Compound; Space group; Theory; Result
cobalt tin arsenide Co3Sn3As4; Im-3m; r2SCAN+rVV10; "cell volume 682.8 Å³; number of formula units Z 4; volume per atom 17.07 Å³"
Sr-Mg-Ag compound SrMg2Ag; P4/mmm; MACE-MPA-0 (machine-learned potential); "cell volume (Z = 1) 106.5 Å³; volume per atom 26.63 Å³"
Na1 Ni2 O6 Te1; C2; r2SCAN+rVV10; "cell volume 252.0 Å³; number of formula units Z 2"
Sr-Ca-Ga compound Sr3CaGa2; P4/mmm; DFT (LDA); cell volume (6 atoms) 192.2 Å³
Ca2NI; R-3m; DFT-PBE; "cell volume (hexagonal axes) 277.2 Å³; number of atoms in the cell 12"
mercury tungsten selenide HgWSe2; P63/mmc; r2SCAN+rVV10; "cell volume (8 atoms) 180.6 Å³; volume per atom 22.57 Å³"
Zr-Nb-Mn compound Zr2Nb2Mn3; P6/mmm; DFT-r2SCAN; "cell volume 122.3 Å³; number of formula units Z 1"
Ga2SbSeBr; Pmn21; DFT-HSE06; "cell volume (Z = 2) 317.2 Å³; volume per atom 31.72 Å³"